Computed values

compound	symmetry	theory	remark	result
Tl₂HgNp₃O₁₂	No. 12	r²SCAN	-	volume magnetization μ0M 0.036 T
RbFe₂PdCl₈	No. 12	HSE	-	calculated smallest valence-to-conduction band separation at the same k-point 1.56 eV
SrGeOSe₂	No. 19	r²SCAN	-	formation energy from the elements -1.6 eV/atom
amorphous Sr-Si-Al-O (cation ratio Sr:Si:Al = 39:32:29)	-	r²SCAN	a learned potential made the glass	form. energy -3.176 eV/atom